yttrium bismuth oxide YBiO3 (R3c, No. 161), point defect Sn_Bi / DD-RSH-CAM / transition level above valence band (+1/-1) 2.80 eV / transition level below conduction band (+1/-1) 2.26 eV
Cu-Fe-Bi compound CuFeBi (P4/nmm, No. 129) / PET-OMat-S (machine-learned potential) (remark: without LO-TO splitting) / highest zone-center phonon 215 cm⁻¹
thallium chromium vanadium sulfide TlCr3V2S8 (Cm, No. 8) / r2SCAN / depth of absorption at 30.4 nm by TDDFT 52.1 nm / depth of absorption at 58.4 nm by TDDFT 10.7 nm / reflectance at 30.4 nm by TDDFT 0.16 % / reflectance at 58.4 nm by TDDFT 17.9 %
zincblende gallium(III) arsenide, Si_Ga–Si_Ga pair / r2SCAN / lowest energy found relative to the nearest pair (charge +2, 5.67 Å apart) -0.11 eV